DFT results

MACE-MPA-0 (machine-learned potential) gives platinum dialuminide [P4/mmm] a volume of the conventional unit cell of 52.85 Å³ and a number of formula units Z of 1.
DFT (PBEsol) gives zinc-blende BP [F-43m] a conventional cell volume (Z = 4) of 92.41 Å³.
revPBE predicts that ordered MgS$_{0.25}$Se$_{0.25}$Te$_{0.5}$ [P3m1] has a unit cell volume (8 atoms) of 241.1 Å³.
PET-OMAD-S (machine-learned potential) gives Cs$_{2}$PdH$_{4}$ [P4$_{2}$/mnm] a unit-cell volume of 325.8 Å³ and a number of formula units Z of 2.
DFT (PBEsol) gives CaGeN2 [I-42d] a unit cell volume of 208.2 Å³ and a number of formula units Z of 4.
DFT (r2SCAN) gives Rh$_{5}$AuIn$_{4}$ [P4/mmm] a cell volume V of 163.1 Å³ and a number of formula units Z of 1.
OFR2 gives InGa$_{3}$N$_{4}$ [P-4m2] a volume of the unit cell of 98.74 Å³ and a number of formula units Z of 1.
PET-OMat-S (machine-learned potential) gives MnPtBi2O8 [Cmmm] a unit cell volume of 313.5 Å³, a number of formula units Z of 2 and a volume per atom of 13.06 Å³.
DFT (r2SCAN) gives CaNi$_{2}$P$_{2}$ [P-3m1] a volume of the unit cell of 80.20 Å³, a number of formula units Z of 1 and a volume per atom of 16.04 Å³.
DFT (r2SCAN) predicts that Rb$_{3}$TlZn$_{6}$O$_{8}$ [P2$_{1}$] has a cell volume V of 560.5 Å³ and a number of formula units Z of 2.
PBE+U predicts that Gd$_{2}$Ti$_{6}$Fe$_{8}$Ge$_{3}$ [R-3m] has a cell volume V (hexagonal axes, Z = 3) of 869.2 Å³ and a volume per atom of 15.25 Å³.
DFT (r2SCAN) gives GdSbO$_{4}$ [I4$_{1}$/a] a cell volume V of 312.1 Å³ and a number of formula units Z of 4.
r2SCAN+rVV10 predicts that Ca$_{3}$In$_{2}$As$_{4}$ [Pnnm] has a conventional cell volume of 458.1 Å³ and a number of atoms in the cell of 18.
DFT (r2SCAN) predicts that K2Cr2TiS6 [C2/m] has a conventional cell volume (Z = 2) of 479.2 Å³.
DFT (r2SCAN) gives Mo$_{3}$WRh$_{8}$ [Cm] a cell volume V of 340.7 Å³, a number of formula units Z of 2 and a volume per atom of 14.20 Å³.
DFT (r2SCAN) gives Sr4GaSn [C2/c] a unit cell volume of 972.0 Å³ and a number of atoms in the cell of 24.
r2SCAN+rVV10 gives KAgZnCl5 [C2/c] a cell volume of 826.6 Å³ and a number of formula units Z of 4.
r2SCAN+rVV10 predicts that Na$_{3}$TaTe$_{4}$ [P-43m] has a unit-cell volume of 416.6 Å³ and a number of atoms in the cell of 8.
DFT (r2SCAN) gives Na$_{6}$Al$_{2}$As$_{3}$P [Cm] a volume of the conventional unit cell of 566.9 Å³ and a number of formula units Z of 2.
SevenNet-l3i5+D3(BJ) (machine-learned potential) gives CI$_{3}$F$_{3}$Ge [C2/m] a cell volume (32 atoms) of 907.1 Å³.
DFT (r2SCAN) predicts that ZnAl2Se4 [I-42m] has a cell volume of 336.3 Å³ and a number of atoms in the cell of 14.
r2SCAN+rVV10 predicts that ordered MgZnSn$_{0.5}$Ge$_{0.5}$O$_{4}$ [C2/m] has a conventional cell volume (28 atoms) of 301.7 Å³ and a volume per atom of 10.77 Å³.
DFT (r2SCAN) gives BaCa2MgZn4 [R-3m] a unit-cell volume (hexagonal axes) of 639.8 Å³ and a number of formula units Z of 3.
optB88-vdW gives InBN$_{2}$ [P-6m2] a cell volume V (4 atoms) of 49.49 Å³ and a volume per atom of 12.37 Å³.
CHGNet 0.3.0+D3(BJ) (machine-learned potential) predicts that CsRbReO$_{4}$ [I-4] has a cell volume V (Z = 2) of 430.8 Å³ and a volume per atom of 30.77 Å³.
DFT (r2SCAN) gives TiMnCrO6 [P312] (remark: not the ground state) a unit cell volume of 86.35 Å³ and a number of formula units Z of 1.
DFT (r2SCAN) gives MgPb$_{2}$S$_{3}$ [Immm] a cell volume (Z = 2) of 285.2 Å³.
WC gives Ni2Ge [P63/mmc] a cell volume V (6 atoms) of 68.77 Å³.
MACE-MPA-0 (machine-learned potential) gives tungsten diboride [Pmmn] a unit cell volume of 58.11 Å³ and a number of atoms in the cell of 6.
GAM gives Mg$_{3}$Cd$_{3}$S$_{4}$Se$_{2}$ [P3m1] a cell volume (12 atoms) of 316.4 Å³ and a volume per atom of 26.37 Å³.
DFT (PBE) gives WVSi$_{2}$ [Pmm2] a unit cell volume of 56.53 Å³ and a number of atoms in the cell of 4.
r2SCAN+U+rVV10 predicts that Cu$_{3}$Si$_{4}$O$_{10}$(OH)$_{2}$ [P-1] has a cell volume V (Z = 1) of 223.9 Å³.